Simulation summary

Au2Mg6Pt in No. 71 by r²SCAN => number of 5d electrons per platinum atom in filled states 9.6, occupied Pt 5d band centre relative to EF -3.35 eV, number of 5d electrons per gold atom in filled states 9.9, occupied Au 5d band centre relative to EF -5.25 eV